Zr2Zn3Ga3 (space group Pmmm) | r²SCAN | TCR at 300 K: 0.36 % per K | ρ(77 K): 1.4 μΩ-cm | electrical resistivity ρ at 300 K of a 8 nm wire oriented along the most favourable of the three axes: 29 μΩ-cm | current-weighted average electron MFP ⟨ℓ⟩ at 300 K: 16 nm | Drude lifetime τ_D at T = 300 K: 17 fs | Wiedemann–Franz estimate of κ_e at T = 300 K: 74 W/(m K)